Simulation summary

formula	symmetry	method	net moment per formula unit [μB]
FeNi3 intermetallic	Cmmm	LAK	5.17
Ce10Co2Si5 (cerium cobalt silicide)	I422	r2SCAN meta-GGA	0.00
CaMn2F8 (calcium manganese fluoride)	I422	PBE+U	0.00
SrZnSbF	P4/nmm	DFT (PBE)	0.00
LiIn5Se8 (lithium indium selenide)	F-43m	r2SCAN+rVV10	0.00
SrNbO3 (strontium niobium oxide)	Pnma	r2SCAN meta-GGA	0.00
In2TiO5 (indium titanate)	C2/m	optB86b-vdW	0.00
Y3NiGe2 (yttrium nickel germanide)	Pnma	DFT (PBE)	0.00